{"formula": "I-42d ZnSiAs2(101) on I-42d AgGaS2(101)", "xc": "r²SCAN+rVV10", "W_sep [J/m²]": 1.07, "minimum film–substrate interatomic distance [Å]": 2.30}
{"formula": "VRh3 (110) on NiSi2 (110), lattice match 2", "xc": "r²SCAN+rVV10", "W_sep [J/m²]": 4.42, "shortest distance across the interface [Å]": 2.31, "junction contact potential [eV]": -0.530}
{"formula": "Y4C5 (010) on V2O5 (001)", "xc": "r²SCAN+rVV10", "remark": "this method failed a lab check: work of separation", "W_sep [J/m²]": 4.19}
{"formula": "ZrSiSe (001) on ScAlN2 (010) [wurtzite (10-10)]", "xc": "r²SCAN+rVV10", "remark": "this method failed a lab check: work of separation", "W_sep [J/m²]": 0.77}
{"formula": "IrF3 (10-14) on SrTe (100), lattice match 2", "xc": "r²SCAN+rVV10", "W_sep [J/m²]": 2.13, "shortest distance across the interface [Å]": 2.22, "interface dipole potential step ΔV [eV]": 3.20}
{"formula": "Na (111) on MoSi2 (110), lattice match 4", "xc": "r²SCAN+rVV10", "W_sep [J/m²]": 1.05, "shortest distance across the interface [Å]": 2.81, "junction contact potential [eV]": -1.47}
{"formula": "P4/nmm ZrSiS(001) on P6/mmm SrAg5(10-10)", "xc": "r²SCAN+rVV10", "W_sep [J/m²]": 1.15, "shortest distance across the interface [Å]": 2.79, "junction contact potential [eV]": 1.71}
{"formula": "Al (100) on CsCl (110)", "xc": "r²SCAN+rVV10", "remark": "this method failed a lab check: work of separation", "W_sep [J/m²]": 0.274}
{"formula": "BaTe (100) on Rb3AuO (100)", "xc": "r²SCAN+rVV10", "W_sep [J/m²]": 0.559, "shortest distance across the interface [Å]": 2.37, "interface dipole potential step ΔV [eV]": 2.23}
{"formula": "V3B2 (100) on InGaZnO4 (11-20)", "xc": "r²SCAN+rVV10", "remark": "this method failed a lab check: work of separation", "W_sep [J/m²]": 3.41}
{"formula": "Al (110) on Nb2Se9 (010), lattice match 3", "xc": "r²SCAN+rVV10", "remark": "this method failed a lab check: work of separation", "W_sep [J/m²]": 1.06}
{"formula": "Zr (10-10) on ferroelectric orthorhombic HfO2 (100)", "xc": "r²SCAN+rVV10", "remark": "this method failed a lab check: work of separation", "W_sep [J/m²]": 2.64}